Calculated properties

We ran r2SCAN on ScPuO$_{3}$ (scandium plutonium oxide) in No. 62 and found that its electron effective mass along [010] is 2.5 m_0, its effective electron mass in the a direction is 5.6 m_0 and its electron effective mass m$_{e}$* along the c direction is 6.6 m_0.
We ran r²SCAN+rVV10 on Cu$_{2}$CrS$_{4}$ (copper chromium sulfide) in No. 111 and found that its electron mass m* in the basal (ab) plane is 3.0 m_0 and its electron effective mass m$_{e}$* along the c direction is 2.0 m_0.
When LaGdO2Br2 in P4mm is calculated with r²SCAN+rVV10, the electron mass m* in the basal (ab) plane is 46 m_0 and the electron effective mass m$_{e}$* along the c direction is 47 m_0.
We ran r2SCAN on NbO(AsO4) in Pna21 and found that its electron effective mass m$_{e}$* along the c direction is 0.39 m_0 and its electron effective mass along [010] is 29 m_0.
We ran r2SCAN on CsGdSe$_{2}$O$_{8}$ in No. 147 and found that its electron mass m* in the basal (ab) plane is 2.1 m_0 and its electron effective mass m$_{e}$* along the c direction is 2.6 m_0.
When Ce$_{2}$BiCuS$_{5}$ (cerium bismuth copper sulfide) in No. 62 is calculated with r2SCAN, the electron effective mass along [010] is 7.0 m_0, the electron effective mass m$_{e}$* along the c direction is 12 m_0 and the effective electron mass in the a direction is 15 m_0.
We ran r2SCAN on SrCu2S2 in I41/amd and found that its electron mass m* in the basal (ab) plane is 0.56 m_0 and its electron effective mass m$_{e}$* along the c direction is 0.34 m_0.
When C$_{12}$H$_{12}$IN$_{3}$O in No. 2 is calculated with r²SCAN+rVV10, the electron effective mass along a direction 26° from [100] is 2.2 m_0, the electron mass 15° off the [1$\bar{1}$0] direction is 4.7 m_0 and the m$_{e}$* (3° from c*) is 35 m_0.
When Gd$_{3}$Y$_{13}$O$_{24}$ (gadolinium yttrium oxide) in No. 5 is calculated with r2SCAN, the electron effective mass along a direction 9° from [100] is 0.62 m_0, the m$_{e}$* (9° from c*) is 0.63 m_0 and the electron effective mass along [010] is 0.64 m_0.
When C$_{9}$H$_{13}$Cl$_{2}$N$_{3}$O$_{4}$PtS in No. 2 is calculated with r²SCAN+rVV10, the electron mass 3° off the [10$\bar{1}$] direction is 12 m_0 and the electron mass 30° off the [101] direction is 16 m_0.
We ran r²SCAN+rVV10 on CsMgPuTe$_{3}$ (cesium magnesium plutonium telluride) in No. 63 and found that its electron effective mass m$_{e}$* along the c direction is 2.3 m_0 and its effective electron mass in the a direction is 5.8 m_0.
When VHg$_{3}$S$_{2}$F$_{6}$ in No. 12 is calculated with r²SCAN+U+rVV10, the electron effective mass along [010] is 4.0 m_0, the m$_{e}$* at 3° from c is 6.7 m_0 and the m$_{e}$* (3° from a*) is 11 m_0.
When Bi$_{2}$ZnPtO$_{6}$ (bismuth zinc platinum oxide) in No. 14 is calculated with r2SCAN, the m$_{e}$* at 4° from c is 0.66 m_0, the electron effective mass along [010] is 0.79 m_0 and the m$_{e}$* (4° from a*) is 0.97 m_0.
When C$_{14}$H$_{16}$O in No. 2 is calculated with r²SCAN+rVV10, the m$_{e}$* at 3° from b is 2.2 m_0, the electron mass 12° off the [10$\bar{1}$] direction is 13 m_0 and the electron mass 10° off the [101] direction is 38 m_0.
We ran r²SCAN+rVV10 on RbAuInCl$_{6}$ (rubidium gold indium chloride) in No. 5 and found that its electron effective mass along [010] is 9.6 m_0, its electron mass 15° off the [101] direction is 17 m_0 and its electron mass 13° off the [10$\bar{1}$] direction is 26 m_0.
When RbNi$_{4}$P$_{3}$O$_{12}$ in No. 58 is calculated with r²SCAN+U, the electron effective mass m$_{e}$* along the c direction is 12 m_0 and the effective electron mass in the a direction is 25 m_0.
When InO2H in Pnnm is calculated with r2SCAN, the electron effective mass along [010] is 0.26 m_0, the effective electron mass in the a direction is 0.26 m_0 and the electron effective mass m$_{e}$* along the c direction is 0.27 m_0.
When C20H12AgN3O3 in No. 2 is calculated with r²SCAN+rVV10, the m$_{e}$* at 3° from b is 0.98 m_0, the m$_{e}$* (6° from c*) is 9.8 m_0 and the electron effective mass along a direction 14° from [100] is 46 m_0.
We ran r2SCAN on Na$_{2}$BeSe$_{2}$ (sodium beryllium selenide) in No. 72 and found that its effective electron mass in the a direction is 0.25 m_0, its electron effective mass m$_{e}$* along the c direction is 0.26 m_0 and its electron effective mass along [010] is 0.26 m_0.
We ran r2SCAN on RbCd$_{2}$F$_{5}$ (rubidium cadmium fluoride) in No. 71 and found that its electron effective mass along [010] is 0.47 m_0, its effective electron mass in the a direction is 0.48 m_0 and its electron effective mass m$_{e}$* along the c direction is 0.49 m_0.
When CaZnSiO4 in Cmcm is calculated with r2SCAN, the electron effective mass m$_{e}$* along the c direction is 0.32 m_0, the electron effective mass along [010] is 0.45 m_0 and the effective electron mass in the a direction is 0.51 m_0.
We ran r2SCAN on CaAg2CuF6 in P21/c and found that its electron effective mass along [010] is 8.1 m_0 and its effective electron mass in the a direction is 9.9 m_0.
When PtCs$_{2}$TeSe in No. 44 is calculated with r²SCAN+rVV10, the effective electron mass in the a direction is 0.49 m_0, the electron effective mass m$_{e}$* along the c direction is 0.86 m_0 and the electron effective mass along [010] is 3.3 m_0.
We ran r2SCAN on ordered Na$_{0.5}$Li$_{0.5}$NO$_{3}$ in No. 15 and found that its m$_{e}$* (17° from a*) is 1.4 m_0, its electron effective mass along [010] is 2.3 m_0 and its m$_{e}$* at 17° from c is 7.2 m_0.
We ran r²SCAN+rVV10 on ordered PbTe$_{0.5}$Se$_{0.25}$S$_{0.25}$ in No. 10 and found that its effective mass of electrons along the ab-plane normal is 0.16 m_0, its electron effective mass along [010] is 0.19 m_0 and its effective electron mass in the a direction is 0.20 m_0.
When MgNb$_{4}$VO$_{12}$ (magnesium niobium vanadium oxide) in No. 1 is calculated with r²SCAN+U, the electron mass 10° off the [011] direction is 2.5 m_0, the conduction-band effective mass 28° off the ac-plane normal is 3.0 m_0 and the electron effective mass along a direction 15° from [100] is 4.2 m_0.
When Ca$_{3}$Zr$_{2}$O$_{7}$ (calcium zirconium oxide) in No. 63 is calculated with r2SCAN, the electron effective mass m$_{e}$* along the c direction is 0.48 m_0, the electron effective mass along [010] is 0.58 m_0 and the effective electron mass in the a direction is 7.1 m_0.
When Cu$_{6}$OF$_{11}$ in No. 1 is calculated with r2SCAN, the electron effective mass along a direction 6° from [100] is 4.5 m_0, the electron mass 20° off the [1$\bar{1}$$\bar{1}$] direction is 8.6 m_0 and the conduction-band effective mass 15° off the ac-plane normal is 22 m_0.
When AgPuTe$_{2}$ (silver plutonium telluride) in No. 113 is calculated with r²SCAN+rVV10, the electron mass m* in the basal (ab) plane is 4.2 m_0 and the electron effective mass m$_{e}$* along the c direction is 4.9 m_0.
When CaAgZn$_{2}$F$_{8}$ (calcium silver zinc fluoride) in No. 119 is calculated with r2SCAN, the electron mass m* in the basal (ab) plane is 8.2 m_0 and the electron effective mass m$_{e}$* along the c direction is 25 m_0.
We ran r2SCAN on La4MnOSe6 in P63mc and found that its electron mass m* in the basal (ab) plane is 3.3 m_0 and its electron effective mass m$_{e}$* along the c direction is 1.8 m_0.
We ran r2SCAN on beta-boron oxide in No. 36 and found that its electron effective mass m$_{e}$* along the c direction is 0.49 m_0, its electron effective mass along [010] is 0.60 m_0 and its effective electron mass in the a direction is 0.92 m_0.